| Crystal | Space group | Method | Result |
|---|---|---|---|
| Mg₄Ag₄Bi₃Sb | I4mm, tetragonal | PBEsol | cell volume (Z = 2) 546.0 Å³ |
| bismuth oxytelluride | I4/mmm, tetragonal | r2SCAN | unit cell volume (Z = 2) 203.8 Å³ |
| SnSc₂Te₄ | R3̄m, rhombohedral | LDA | cell volume (hexagonal axes) 607.1 Å³; number of atoms in the cell 21 |
| NaGdGe₂₈Se₆S₂₄ | P1̄, triclinic | r2SCAN | conventional cell volume 1427 Å³; number of formula units Z 1 |
| Ti₃B₄C | P6₃/mmc, hexagonal | r2SCAN | unit cell volume 143.0 Å³; number of formula units Z 2 |
| Ru₂CuAl | P4mm, tetragonal | LDA | unit-cell volume 50.48 Å³; number of formula units Z 1 |
| lanthanum copper oxytelluride | P4/nmm, tetragonal | PBEsol | cell volume V (8 atoms) 156.9 Å³; volume per atom 19.61 Å³ |
| CoPt₂Cu | Pmmm, orthorhombic | SevenNet-0 (machine-learned potential) | conventional cell volume (Z = 1) 55.57 Å³ |
| TiPS | P4/nmm | MACE-MPA-0 (machine-learned potential) | unit-cell volume 83.19 Å³; number of atoms in the cell 6 |
| Ti2WPd | Immm | EAM (force field) | volume of the conventional unit cell 135.9 Å³; number of atoms in the cell 8 |
| Zn₄S₃Se | I4/mmm, tetragonal | r2SCAN | volume of the conventional unit cell 269.9 Å³; number of formula units Z 2; volume per atom 16.87 Å³ |
| LaAg₃Si | I4mm, tetragonal | PBEsol | volume of the unit cell 205.0 Å³; number of formula units Z 2; volume per atom 20.50 Å³ |
| Mn₆SiO₈ | I4̄, tetragonal | r²SCAN+U | unit cell volume 391.2 Å³; number of formula units Z 2 |
| BaZn₂As₂ | P3̄m1, trigonal | r2SCAN | volume of the unit cell (5 atoms) 120.4 Å³ |
| Al4PAs3 | Pmm2 | MACE-MPA-0 (machine-learned potential) | volume of the unit cell (8 atoms) 181.3 Å³ |
| MgGa₄P₄S | R3m, rhombohedral | PET-MAD-S 1.6 (machine-learned potential) | cell volume V (hexagonal axes, 30 atoms) 622.9 Å³ |